Computed values

Crystal & Space group & Method & Remark & Total spin moment per formula unit [μB] \\
\hline
FeCo3 & R-3m & PBEsol+SOC & another spin order may be lower & 7.14 \\